Simulation summary

Formula  Space group  Case  Theory  K0 [GPa]
Ni3P2Se8  P-3m1  -  r²SCAN+rVV10  21
BaLaAg10  Pmmm  -  r2SCAN  71
orthorhombic As4Ba2Sr  Fdd2, orthorhombic  -  r²SCAN+rVV10  38
tetragonal CoPd3  P4/nmm, tetragonal  in the CoNi3 lattice  PET-OMat-S (machine-learned potential)  649
orthorhombic CrIn2O8Te  Cmmm, orthorhombic  -  r2SCAN  190
Ba9TeSe2  C2/m  -  PET-OMAD-S (machine-learned potential)  11
monoclinic Au3Ca2Ga  Cm, monoclinic  -  r2SCAN  72
KCu2Se2  I4/mmm  -  r2SCAN  38
orthorhombic Ba3O6V  Cmc2_1, orthorhombic  -  r2SCAN  51
tetragonal BiCu2LaO2Se2  P4mm, tetragonal  -  PBEsol  86
tetragonal BaIrP2Rh  I-4m2, tetragonal  -  PBEsol  105
Y4TiN5  I4/mmm  -  r2SCAN  176
orthorhombic Ag3Sn  Cmcm, orthorhombic  -  r2SCAN  89
CoRh2Te4  C2/m  -  r2SCAN  69
tetragonal Ru5V4Zn  P4/mmm, tetragonal  -  r2SCAN  244
cubic NbO (niobium monoxide)  Pm-3m, cubic  -  r2SCAN  260
tetragonal Al2LaSiZn  I4mm, tetragonal  -  r2SCAN  85
monoclinic GaInSe2Te2Zn  C2, monoclinic  -  r²SCAN+rVV10  38
orthorhombic BiSeCl (bismuth selenochloride)  Pnma, orthorhombic  -  r²SCAN+rVV10  27
double perovskite FeMn2O6Re  -  -  r²SCAN+U  153
triclinic C9H13CuIN9S3  P-1, triclinic  -  r²SCAN+rVV10  12
FeCoPd6  P4/mmm  -  PET-OMat-S (machine-learned potential)  144
orthorhombic O5Ru2  Cmmm, orthorhombic  -  r2SCAN  202
orthorhombic CoNi3Si4V4  Pmm2, orthorhombic  -  PBEsol  186